DFT results

Q: What does r2SCAN+rVV10 give for Rb3InBr4 [I4/mmm]?
A: The field gradient Vzz (In) is -0.81 ×10²¹ V/m², the field gradient's asymmetry (In) is 0.00, the quadrupole coupling size (In) is 15.1 MHz and the highest NQR line (In) is 2.52 MHz.

Task: estimate the r2SCAN+rVV10 result for amorphous Si87O7C6 at 2.470 g/cm³ (remark: a learned potential made the glass).
Answer: Cahill-Pohl minimum thermal conductivity at 300 K 1.1 W/(m K), Cahill-Pohl minimum thermal conductivity at high temperature 1.4 W/(m K), longitudinal speed of sound 7.86 km/s and transverse speed of sound 4.50 km/s

Task: estimate the r2SCAN+rVV10 result for cubic MgPd(110) on a cubic PbSe(110) substrate.
Answer: shortest distance across 2.62 Å

Task: estimate the r2SCAN0 result for MgGaF5 [P1, No. 1].
Answer: theoretical band gap 9.58 eV